Q: What does CHGNet 0.3.0 (machine-learned potential) give for chalcopyrite magnesium silicon nitride?
A: The cell volume V (Z = 4) is 173.1 Å³ and the volume per atom is 10.82 Å³.

Q: What does r²SCAN give for orthorhombic CsC2N3 (cesium dicyanamide) (Ima2)?
A: The unit cell volume is 507.4 Å³ and the number of atoms in the cell is 24.